Computed values

formula  space group  method  remark  total magnetic moment [μB/formula unit]
FeMnPb2O6  P4/mmm, No. 123  r2SCAN  another spin order may be lower  7.05
clinopyroxene CrLiGe2O6  P21/c, No. 14  vdW-DF-cx  in its own antiferromagnetic order  0.00